DFT results

Formula, Space group, Case, Theory, Result
tetragonal ScIrRhSi2, No. 119, -, SevenNet-l3i5 (machine-learned potential), lowest optical phonon frequency at Γ (imaginary shown as negative) 97.64 cm-1
tetradymite-type Bi2TeSe2, -, F on the Te site, r2SCAN+rVV10 with HSE06 band edges, (+/-) thermodynamic transition level above the valence band edge 0.82 eV; (+/-) thermodynamic transition level below the conduction band edge 0.37 eV